Hf3Zr3TiN8 (R-3m) / r2SCAN / E_above_hull: 15 meV/atom / E_coh per atom: 7.18 eV/atom / total DOS at the Fermi energy: 0.25 per eV per atom / unrenormalized Sommerfeld coefficient γ0: 9.0 mJ/(mol K²) / volumetric mass density: 8.88 g/cm^3 / formation energy per atom including spin-orbit coupling: -1.898 eV/atom